DFT results

r2SCAN+rVV10 predicts that LaCuTe2 in Pnma, orthorhombic has a unit cell volume of 447.5 Å³ and a number of formula units Z of 4. optB86b-vdW predicts that InI in Cmcm, orthorhombic has a unit cell volume of 291.9 Å³ and a number of atoms in the cell of 8.